PBE run on LiAgGa₂ (Fm-3m, no. 225) finished: unit cell volume = 268.1 Å³, number of atoms in the cell = 16
PET-OMat-S (machine-learned potential) run on LiY₂Cu₂ (P4/mbm, no. 127) finished: unit cell volume (Z = 2) = 212.7 Å³
r2SCAN+D3(BJ) run on Ba₂SiF₈ (C2/m, no. 12) finished: unit cell volume = 360.2 Å³, number of atoms in the cell = 22
LDA run on Sc4Ag2CuAl (R-3m) finished: unit cell volume (hexagonal axes, 24 atoms) = 427.4 Å³
r2SCAN run on ZnTe (F-43m) finished: unit cell volume (8 atoms) = 228.6 Å³
MACE-MPA-0 (machine-learned potential) run on ZrMoO4 (Cmmm) finished: unit cell volume (Z = 2) = 154.2 Å³, volume per atom = 12.85 Å³
r2SCAN run on GeTe₂ (I-42d, no. 122) finished: unit cell volume (Z = 4) = 432.2 Å³
r2SCAN+rVV10 run on Na₃SrEu₂Bi₃ (Amm2, no. 38) finished: unit cell volume = 577.1 Å³, number of formula units Z = 2